According to r2SCAN, ScSn5 (Cmmm) has an intensity reflection coefficient at 450 nm of 71 %, an intensity reflection coefficient at 550 nm of 74 %, an intensity reflection coefficient at 633 nm of 74 % and an intensity reflection coefficient at 650 nm of 75 %.